NbPtCu2 (P4/mmm) by GGA-PBEsol => volume of the unit cell (4 atoms) 56.50 Å³
LiTlPuCl6 (P-31c) by r2SCAN+rVV10 => conventional cell volume 525.6 Å³, number of atoms in the cell 18